Computed values

At the r2SCAN level, LaRhPdSnSb [P4/nmm] shows a N(E<sub>F</sub>) including spin-orbit coupling of 0.50 per eV per atom.
According to LAK, Zr<sub>2</sub>WSi<sub>2</sub> [P4/mbm] ((001) biaxial strain, ε = +0.8%) has a reflectance R at λ = 589 nm of 49.65 %, a RI at 589 nm of 3.457, an imaginary refractive index (589 nm) of 2.757, a RI at 193 nm of 2.285 and an imaginary refractive index (193 nm) of 2.030.